DFT results

formula & space group & method & result \\
\hline
rock salt TaC & - & r2SCAN & logarithmic average phonon frequency ω_log in r2SCAN 19.7 meV; λL (clean limit, r2SCAN) 33 nm; ξ_clean (r²SCAN) 58 nm; spread of SC gap Δ(k) over the FS, r2SCAN 26 %; λ⟨ω²⟩ (r2SCAN) 1237 meV² \\
Nb2TiC3 & #164 & r2SCAN & logarithmic average phonon frequency ω_log in r2SCAN 29.3 meV; λL (clean limit, r2SCAN) 47 nm; ξ_clean (r²SCAN) 58 nm; spread of SC gap Δ(k) over the FS, r2SCAN 38 %; λ⟨ω²⟩ (r2SCAN) 1245 meV²; thermodynamic critical field Hc at 0 K 92 mT \\